Simulation summary

Calculations on cubic Th-Ru compound ThRu2 (Fd-3m) with DFT (r2SCAN) yield an average interband ε2 from 800 to 2500 nm of 85.9, a spectrally averaged (700–1350 nm) volume-normalised absorption of a small nanosphere in water of 2.9 μm² per μm³ and a spectrally averaged (400–700 nm) volume-normalised absorption of a small nanosphere in water of 10.5 μm² per μm³.